DFT results

| Crystal | Space group | Theory | Result |
|---|---|---|---|
| orthorhombic BiPS4 | Ibca | rev-vdW-DF2 | unit-cell volume 2287 Å³; number of atoms in the cell 96; volume per atom 23.82 Å³ |
| orthorhombic BaMnF4 | Cmc21 | HSE06 | unit-cell volume (24 atoms) 389.0 Å³ |
| NaPrTe2 | Fd-3m | r2SCAN+rVV10 | volume of the unit cell 2131 Å³; number of atoms in the cell 64; volume per atom 33.30 Å³ |
| tetragonal NaCuCl2 | P4/mmm | PET-OMat-S (machine-learned potential) | cell volume (4 atoms) 77.31 Å³; volume per atom 19.33 Å³ |
| tetragonal Hf2PdCu2 | I4/mmm | HSE03 | unit cell volume (10 atoms) 165.2 Å³ |
| triclinic AgCuZnSiTeSe3 | P1 | PET-OMat-S (machine-learned potential) | unit-cell volume 197.6 Å³; number of formula units Z 1 |
| tetragonal Ir3Pt2Al5 | P4/mmm | PBEsol | unit cell volume 137.7 Å³; number of atoms in the cell 10 |
| hexagonal TaN | P-62m | revTPSS | volume of the conventional unit cell 68.28 Å³; number of formula units Z 3 |
| monoclinic Sr3Zn2Si4 | C2/m | r²SCAN | unit cell volume (Z = 2) 421.0 Å³ |
| trigonal BaSrV4N8 | P-31m | r²SCAN | volume of the unit cell 206.6 Å³; number of formula units Z 1 |
| monoclinic TiMoGe2Si2 | C2 | PBEsol | conventional cell volume (12 atoms) 172.3 Å³ |
| Rb5Br4Cl | I4/mmm | r2SCAN+rVV10 | unit cell volume (20 atoms) 783.2 Å³ |